Q: What does r²SCAN give for LaAg3In2 in Cmmm?
A: The ε_2^inter(3 eV) is 9.2 and the ε_2^inter(5 eV) is 5.4.

Q: What does HSE06 with spin–orbit coupling give for arsenopyrite-type RuSbS?
A: The electrical conductivity per relaxation time σ/τ of the undoped material at 900 K is 0.0012 ×10¹⁸ per Ω m s.

Task: estimate the r²SCAN result for Mg6Pt5Zn in P2/m.
Answer: elastic stiffness C44 62.0 GPa, elastic stiffness C55 26.2 GPa, elastic stiffness C66 69.5 GPa, elastic stiffness C15 -18.3 GPa, elastic stiffness C25 14.5 GPa and elastic stiffness C35 -1.1 GPa

Q: What does r²SCAN give for Gd2Si2O7 (gadolinium disilicate) in P21/c?
A: The Curie–Weiss θ is -2.8 K.

Task: estimate the GGA-PBEsol result for CaBi2O6 in P-31m (remark: without LO-TO splitting).
Answer: maximum zone-center phonon frequency (no LO-TO splitting) 559 cm-1

Task: estimate the r²SCAN+rVV10 with HSE06 band edges result for P63mc ZnO(10-10) on a P21/c HfO2(10-1) substrate.
Answer: valence band step from HfO2 to ZnO 0.250 eV and conduction band step from HfO2 to ZnO -2.89 eV
In the lab, the interface of HfO2 with ZnO shows a conduction band offset of 2.29 eV (HfO2's edge is the higher).

Task: estimate the vdW-DF-C09 result for LiAlS2 (lithium aluminum disulfide) in R3m.
Answer: calculated band-gap energy 2.28 eV

Task: estimate the r²SCAN result for EuAt2·2H2O in C2/c.
Answer: energy separation between the spin-up and spin-down valence band maxima 1.59 eV and energy of the other spin channel's band edge above the conduction band minimum 0.26 eV

Q: What does GGA-PBEsol give for Ca2NCl (calcium nitride chloride) in R-3m (+3% shear strain between [1-100] and [11-20])?
A: The min. optical phonon freq. at Γ (imag. as negative) is 125.7 cm-1, the ⟨ε_∞⟩ is 4.746 and the directionally averaged long-wavelength refractive index is 2.179.

Task: estimate the r²SCAN result for Ti3VGa2C2 in P3m1.
Answer: free-carrier plasma energy without interband screening 3.07 eV, lowest unscreened intraband plasma energy over electric-field directions 2.32 eV, lowest plasmon energy ħω_pl 17.17 eV, solar absorptance at zero transmittance 47 %, daylight transmittance of a 10 nm film 22 % and hyperbolic window width 0.00 eV

Task: estimate the HSE result for K3TiF8 in Cmcm.
Answer: calculated lowest direct bandgap 4.38 eV

Q: What does r²SCAN give for Sc3GaS2 in Immm?
A: The resistivity–mean free path product along the worst axis is 39.1 ×10⁻¹⁶ Ω m².

Task: estimate the r²SCAN+rVV10 result for K6HBr3Cl2 in C2/m.
Answer: electron occupation of the 3p subshell per chlorine atom 5.8 and chlorine 3p band centre (filled states only, valence band top at zero) -2.38 eV

Task: estimate the r²SCAN result for Sc3Cu2 in P4/mbm.
Answer: resistivity–mean free path product along the worst axis 23.1 ×10⁻¹⁶ Ω m² and degree of transport spin polarisation -2 %

Q: What does HSE give for beta-NaFeO2-type magnesium silicon nitride (+0.8% uniaxial strain along [001])?
A: The largest N–ligand distance in the first coordination shell is 1.754 angstrom and the average Poisson strain is -0.162 %.

Task: estimate the r²SCAN result for La2Rh6B in Fm-3m.
Answer: ρ_calc 10.33 g/cm^3, signed distance to the hull of all other phases (positive above) 34 meV atom⁻¹, cohesive energy (E_coh) 5.81 eV per atom and density of states at the Fermi level 0.81 per eV per atom

Task: estimate the r²SCAN result for NbWTc2 in Fm-3m.
Answer: ΔE_f -0.20 eV per atom

Task: estimate the HSE result for K2BiIO6 in Fm-3m.
Answer: lattice parameter a 8.361 angstrom, ρ_calc 5.796 g/cm^3 and mean distance to the closest neighbouring atom 2.135 angstrom

Q: What does r²SCAN+U give for Zn2NiTeO6 in C2/c?
A: The electron occupation of the 3d subshell per zinc atom is 9.9, the zinc 3d band centre (filled states only, valence band top at zero) is -5.03 eV, the electron occupation of the 3d subshell per nickel atom is 8.2, the nickel 3d band centre (filled states only, valence band top at zero) is -2.56 eV, the electron occupation of the 5s subshell per tellurium atom is 0.7 and the tellurium 5s band centre (filled states only, valence band top at zero) is -10.39 eV.

Q: What does r²SCAN+D3(BJ) give for C5FeO5 in C2/c (at 0.5 GPa)?
A: The effective mass of electrons is 3.71 mₑ.

Task: estimate the GGA-PBEsol result for Nb5TaIr2 in P-4m2.
Answer: K_0 243 GPa

Q: What does r²SCAN give for HfV4Mn5 in P4/mmm?
A: The free-carrier plasma energy without interband screening is 3.98 eV, the lowest unscreened intraband plasma energy over electric-field directions is 2.22 eV, the lowest plasmon energy ħω_pl is 15.56 eV, the solar absorptance at zero transmittance is 45 %, the daylight transmittance of a 10 nm film is 26 % and the hyperbolic window width is 0.00 eV.

Task: estimate the r²SCAN result for Y2Co5Zn5 in Pmmm.
Answer: net spin moment 0.56 μB/atom

Task: estimate the r²SCAN result for CuZn2Ga in P4/mmm.
Answer: ε_2^inter(0.5 eV) 100, ε_2^inter(0.75 eV) 70, ε_2^inter(1 eV) 34, ε_2^inter(1.25 eV) 20, ε_2^inter(1.5 eV) 18 and ε_2^inter(2 eV) 17

Q: What does BEEF-vdW, on RPBE's structures give for the (100) surface of Pt2AgAu3 in Amm2 (slab: large)?
A: The OH adsorption energy (BEEF-vdW) is 0.71 eV, the OOH adsorption energy (BEEF-vdW) is 3.66 eV and the BEEF-vdW adsorption energy of OH relative to that of OOH is -2.95 eV.

Q: What does r²SCAN+rVV10 give for MnIrTe4 in P2/m?
A: The principal component of the electric field gradient at the manganese site is 2.04 ×10²¹ V/m², the Mn-site field-gradient asymmetry parameter is 0.31, the abs(C_Q) for Mn is 16.3 MHz and the highest-frequency Mn NQR line is 4.80 MHz.

Task: estimate the r²SCAN result for HfTiRuRh in P4mm.
Answer: Re(ε) at 633 nm 7.0 and absorptive part ε_2 of the complex permittivity for 633 nm light 16

Q: What does r²SCAN give for Y2Pt12Si7 in P-3?
A: The principal component of the electric field gradient at the yttrium site is -4.15 ×10²¹ V/m² and the Y-site field-gradient asymmetry parameter is 0.00.

Task: estimate the r²SCAN+rVV10 result for C8H14N2O9Sr in C2/c.
Answer: abs(C_Q) for N 4.16 MHz and highest-frequency N NQR line 3.21 MHz

Task: estimate the r²SCAN+rVV10 result for Sr2SnTe2S2 in P21/m.
Answer: avg. Bader charge (Sr) 1.55 e, avg. Bader charge (Sn) 1.09 e, avg. Bader charge (Te) -0.87 e and avg. Bader charge (S) -1.22 e

Q: What does r²SCAN+rVV10 give for Tl3TbBi2S6 in C2/m?
A: The m_h at 5° to [001] is 0.64 mₑ, the m_h at 5° to the (100) plane normal is 0.97 mₑ and the m_h* (∥ b) is 1.1 mₑ.

Q: What does SevenNet-0 (machine-learned potential) give for inverse perovskite Yb3AlC?
A: The min. optical phonon freq. at Γ (imag. as negative) is 43.60 cm-1.